Computed values

Q: What does r2SCAN+rVV10 give for Sr3Bi4 in Cmcm?
A: The spectral position of the reflectivity minimum is 480 nm and the reflectivity at the dip wavelength is 45 %.

Task: estimate the r²SCAN result for Hf5Rh4Zn in P4/mmm.
Answer: spectral position of the reflectivity minimum 420 nm and reflectivity at the dip wavelength 35 %

Q: What does r2SCAN+rVV10 give for Sr2LaYS4 in P2/m?
A: The spectral position of the reflectivity minimum is 470 nm and the reflectivity at the dip wavelength is 6 %.

Q: What does r²SCAN give for Zr2Pt9Sn in P4/mmm?
A: The spectral position of the reflectivity minimum is 530 nm and the reflectivity at the dip wavelength is 57 %.

Task: estimate the r²SCAN result for ZrCu6Al6 in Immm.
Answer: spectral position of the reflectivity minimum 410 nm and reflectivity at the dip wavelength 51 %

Task: estimate the r²SCAN result for Ba2Zn2In in C2/m.
Answer: spectral position of the reflectivity minimum 420 nm and reflectivity at the dip wavelength 49 %

Q: What does r²SCAN give for ScPtAl5 in P4/mmm?
A: The spectral position of the reflectivity minimum is 660 nm and the reflectivity at the dip wavelength is 52 %.

Task: estimate the r²SCAN result for Li2PdSb in F-43m.
Answer: spectral position of the reflectivity minimum 540 nm and reflectivity at the dip wavelength 5 %

Task: estimate the r²SCAN result for La2AgAl3 in Cm.
Answer: spectral position of the reflectivity minimum 660 nm and reflectivity at the dip wavelength 55 %

Q: What does r²SCAN give for Ni2InGe in P2_1/m?
A: The spectral position of the reflectivity minimum is 390 nm and the reflectivity at the dip wavelength is 48 %.

Q: What does r²SCAN give for PaRh3H in Pm-3m?
A: The spectral position of the reflectivity minimum is 620 nm and the reflectivity at the dip wavelength is 38 %.

Task: estimate the r²SCAN result for Hf2IrPt5 in Pbam.
Answer: spectral position of the reflectivity minimum 540 nm and reflectivity at the dip wavelength 49 %